cubic Ca6 Hf1 S8 (Fm-3m, #225), +1.5% [111] uniaxial strain; r2SCAN meta-GGA; mean atomic volume: 24.3 Å^3/atom
Mg2SbSe3Br (P-3m1); r2SCAN+rVV10; mean atomic volume: 29.6 Å^3/atom
rhombohedral Co1 K1 Se2 (R3m, #160); mBEEF; mean atomic volume: 21.4 Å^3/atom
tetragonal B4 Ca3 N3 Ni4 (I4/mmm, #139); r2SCAN meta-GGA; mean atomic volume: 11.1 Å^3/atom
orthorhombic Ag1 Ba1 F7 Zr1 (Pnma, #62); r2SCAN meta-GGA; mean atomic volume: 14.7 Å^3/atom
tetragonal H6 La1 Y2 (P4/mmm, #123); r2SCAN meta-GGA; mean atomic volume: 12.8 Å^3/atom
GaB3N4 (Pm); GGA-PBEsol; mean atomic volume: 7.7 Å^3/atom
monoclinic Mo1 Nb1 Sn2 (P21, #4); r2SCAN meta-GGA; mean atomic volume: 19.3 Å^3/atom
trigonal Nb2 S4 Se2 W1 (P3m1, #156); rev-vdW-DF2; mean atomic volume: 20.3 Å^3/atom
orthorhombic Cd2 Ir1 Sn2 (Aea2, #41), (1,1) superlattice; r2SCAN meta-GGA; mean atomic volume: 23.3 Å^3/atom
Ni3Sn-type LaAl3 (P63/mmc); vdW-DF3-opt2; mean atomic volume: 22.1 Å^3/atom
monoclinic O6 Rh1 Sr2 Zr1 (C2/m, #12); r2SCAN meta-GGA; mean atomic volume: 12.9 Å^3/atom
cubic Fe4 Ga1 Nb1 (F-43m, #216); r2SCAN meta-GGA; mean atomic volume: 13.1 Å^3/atom
La2ScInN (P4/mmm); r2SCAN meta-GGA; mean atomic volume: 24.3 Å^3/atom
rhombohedral Ca4 Se3 (R-3m, #166); r2SCAN meta-GGA; mean atomic volume: 29.1 Å^3/atom
orthorhombic Pm2 Te1 Tl1 (Cmcm, #63); r2SCAN+rVV10; mean atomic volume: 30.5 Å^3/atom
orthorhombic Ni1 Rh1 W1 (Amm2, #38), (1,1) superlattice; GGA-PBEsol; mean atomic volume: 13.2 Å^3/atom
orthorhombic H4 Pt1 Sr1 (Immm, #71); r2SCAN meta-GGA; mean atomic volume: 12.3 Å^3/atom
monoclinic Ce1 P2 (P21/c, #14); GGA-PBEsol; mean atomic volume: 19.6 Å^3/atom
monoclinic B1 Zr2 (C2/m, #12); optB88-vdW; mean atomic volume: 16.8 Å^3/atom
orthorhombic C1 Ge3 Si1 (Imm2, #44); PET-OMAD-S (machine-learned potential); mean atomic volume: 17.4 Å^3/atom
trigonal O6 S2 Ti1 (P-3m1, #164); DFT-LDA; mean atomic volume: 13.0 Å^3/atom
tetragonal Ho1 Si1 Ti1 (P4/nmm, #129); r2SCAN meta-GGA; mean atomic volume: 20.3 Å^3/atom
Ba2Y2O5 (P21/c); r2SCAN meta-GGA (remark: doubtful: the cell's symmetry or starting geometry may have kept it from a lower structure); mean atomic volume: 24.7 Å^3/atom